Calculations on hydrogen at an interstitial site in IrSbP (space group No. 14) (growth conditions giving the lowest defect formation energy) with r2SCAN with HSE06 band edges yield a formation energy with Fermi level in mid gap of 1.89 eV.

Calculations on Pd₄Sr₃Si₄ (space group No. 71) with DFT-r2SCAN yield a nearest neighbours (Si–Si) of 2.34 Å, a nearest neighbours (Pd–Si) of 2.46 Å, a nearest neighbours (Sr–Si) of 3.25 Å and a nearest neighbours (Sr–Pd) of 3.27 Å.